Simulation summary

* Ru3La6Te (P2_1/m): DFT-r2SCAN convex hull distance ΔE_hull 31 meV per atom, cohesive energy of the solid 5.06 eV per atom, DOS(E_F) 0.49 per eV per atom, Sommerfeld parameter γ from the bare DOS at E_F 11.6 mJ/(mol K²), density 7.00 g/cm^3, E_form (SOC) -0.579 eV per atom
* MgHf3Mn2 (P4/mmm): DFT-r2SCAN convex hull distance ΔE_hull 127 meV per atom, cohesive energy of the solid 4.51 eV per atom, DOS(E_F) 0.27 per eV per atom, Sommerfeld parameter γ from the bare DOS at E_F 3.84 mJ/(mol K²), density 10.32 g/cm^3, E_form (SOC) 0.021 eV per atom
* Ti5CuSn3 (P63/mcm): DFT-r2SCAN convex hull distance ΔE_hull 0.0 meV per atom, cohesive energy of the solid 4.50 eV per atom, DOS(E_F) 0.64 per eV per atom, Sommerfeld parameter γ from the bare DOS at E_F 13.50 mJ/(mol K²), density 6.82 g/cm^3, E_form (SOC) -0.382 eV per atom
* AuY6Te3S2 (C2/m): r2SCAN+rVV10 convex hull distance ΔE_hull 30 meV per atom, cohesive energy of the solid 5.34 eV per atom, DOS(E_F) 0.39 per eV per atom, Sommerfeld parameter γ from the bare DOS at E_F 11.0 mJ/(mol K²), density 6.31 g/cm^3, E_form (SOC) -1.725 eV per atom
* HP3-silicon disulfide (SiS2): DFT-PBEsol mean linear thermal expansivity at room temperature 10.02 10⁻⁶/K, Grüneisen coefficient at a temperature of 300 K 0.492, isobaric heat capacity at room temperature 61.68 J/(mol K), entropy S at T = 298.15 K 71.52 J/(mol K); vs experiment: SiS2 (Ibam): heat capacity 77.5 J/(mol K) (298 K), standard entropy 80.3 J/(mol K) (298 K)
* rhombohedral gadolinium chromium borate (GdCr3(BO3)4): r2SCAN+U vibrational entropy S_vib at T = 50 K 14 J/(mol K), vibrational entropy S_vib at T = 100 K 54 J/(mol K), vibrational entropy S_vib at T = 200 K 164 J/(mol K), vibrational entropy S_vib at T = 298 K 270 J/(mol K), vibrational entropy S_vib at T = 600 K 526 J/(mol K), vibrational entropy S_vib at T = 1000 K 754 J/(mol K)
* HfNi6Ge6 (P6/mmm), -1.5% biaxial strain in the (0001) plane: PBEsol+DMFT γ_el 24.41 mJ/(mol K²)
* CuBa2O2F2 (I4/mmm): DFT-r2SCAN vibrational entropy S_vib at T = 50 K 17.5 J/(mol K), vibrational entropy S_vib at T = 100 K 64.4 J/(mol K), vibrational entropy S_vib at T = 200 K 147.0 J/(mol K), vibrational entropy S_vib at T = 298 K 206.5 J/(mol K), vibrational entropy S_vib at T = 600 K 322.0 J/(mol K), vibrational entropy S_vib at T = 1000 K 409.5 J/(mol K)
* AlFeRh2 (Fm-3m): DFT-r2SCAN convex hull distance ΔE_hull 0.0 meV per atom, cohesive energy of the solid 5.51 eV per atom, DOS(E_F) 0.95 per eV per atom, Sommerfeld parameter γ from the bare DOS at E_F 8.96 mJ/(mol K²), density 8.99 g/cm^3
* AlMn3Ta2 (P4/mmm), -3.6% equibiaxial strain in (110), other strain components zero: PBEsol+DMFT γ_el 24.540 mJ/(mol K²)
* Mn8CaS16 (P-3m1): r2SCAN+rVV10 C_v(50 K) 92 J/(mol K), C_v(100 K) 288 J/(mol K), C_v(200 K) 492 J/(mol K), C_v(298 K) 558 J/(mol K), C_v(600 K) 608 J/(mol K), C_v(1000 K) 618 J/(mol K)
* HoRu4B4 (I41/acd): DFT-r2SCAN convex hull distance ΔE_hull 0.0 meV per atom, DOS(E_F) 0.77 per eV per atom, Sommerfeld parameter γ from the bare DOS at E_F 16.29 mJ/(mol K²), density 9.84 g/cm^3